Computed values

CdBeTe2 (P-4m2) by r2SCAN and r2SCAN+rVV10 → largest ω_LO among the polar modes 459 cm-1
BaMgTe2O7 (Ama2) by GW (G₀W₀@r2SCAN) → calculated minimum vertical gap between the valence and conduction bands 4.57 eV, quasiparticle renormalization factor Z at the VBM 0.77, QP weight at the CBM 0.81, calculated fundamental gap including spin–orbit effects 4.55 eV, calculated direct gap E_g,dir with spin-orbit coupling included 4.57 eV
C18H14ClN3 (P-1) by r2SCAN+rVV10 → m_e* at 13° from the ab-plane normal 16 m_e, conduction-band effective mass at 20° from [1−1−1] 31 m_e
AgC2N3 (Cmcm), +2% uniaxial strain along [001], other dimensions held by DFT (r2SCAN) → avg. NN distance r_NN 1.331 Å, shortest Ag–X distance (X in the first shell) 2.042 Å, longest Ag bond length in the first coordination shell 2.042 Å